First-principles data

We ran r2SCAN on GdHoCu2O2Se2 (P4mm) and found that its conventional cell volume (8 atoms) is 131.2 Å³.